Calculated properties

Formula & Space group & Method & Remark & Result \\
\hline
hexagonal Bi$_2$Br$_2$NbSb & P$\bar{6}$m2 & DFT (LDA) & - & unit cell volume (Z = 1) 151.5 Å³; volume per atom 25.25 Å³ \\
Sc2Au2Zn3 & C2/m & DFT-PBEsol & - & unit cell volume 240.7 Å³; number of atoms in the cell 14 \\
orthorhombic Au$_4$InSc & Cmmm & HSE03 & - & unit cell volume 222.2 Å³; number of formula units Z 2 \\
tetragonal CuO$_2$Sn & P4mm & DFT (LDA) & doubtful: it relaxed to a cell whose proportions differ from the given one's by over 8% & unit cell volume 54.25 Å³; number of atoms in the cell 4 \\
trigonal As$_2$C$_2$Hf$_3$ & P$\bar{3}$m1 & DFT (r2SCAN) & - & unit cell volume (7 atoms) 110.0 Å³ \\
hexagonal Laves phase Cr$_2$Nb & - & DFT-PBEsol & - & unit cell volume (12 atoms) 162.3 Å³; volume per atom 13.52 Å³ \\
LaZn2Al2 & I4/mmm & SevenNet-0 (machine-learned potential) & - & unit cell volume (Z = 2) 200.0 Å³ \\
Ti3AlC2 & P63/mmc & DFT (r2SCAN) & - & unit cell volume (Z = 2) 152.0 Å³ \\
La2ZnGe & Fm-3m & DFT-PBEsol & - & unit cell volume (16 atoms) 400.4 Å³ \\
tetragonal Cu$_5$Nb$_3$Ti$_2$ & P4/mmm & DFT (r2SCAN) & - & unit cell volume (10 atoms) 144.9 Å³; volume per atom 14.49 Å³ \\
monoclinic MgSe$_3$Te$_2$Zn$_4$ & Cm & PET-MAD-S 1.6 (machine-learned potential) & - & unit cell volume 514.3 Å³; number of formula units Z 2; volume per atom 25.71 Å³ \\
Cs2BaSrTe2F2 & P4mm & hybrid DFT (HSE06) & - & unit cell volume 266.1 Å³; number of formula units Z 1; volume per atom 33.26 Å³ \\
NaLi2Se8S & Imm2 & r²SCAN+D3(BJ)-ATM & - & unit cell volume 560.6 Å³; number of atoms in the cell 24; volume per atom 23.36 Å³ \\
orthorhombic MoW$_2$ & Cmcm & EAM (force field) & - & unit cell volume (12 atoms) 190.7 Å³; volume per atom 15.89 Å³ \\
monoclinic BrI$_2$Na$_3$ & Cc & DFT-PBEsol & - & unit cell volume (Z = 4) 970.6 Å³ \\
rhombohedral As$_2$GeTe$_4$ & R$\bar{3}$m & r²SCAN+rVV10 & - & unit cell volume (hexagonal axes, Z = 3) 582.1 Å³; volume per atom 27.72 Å³ \\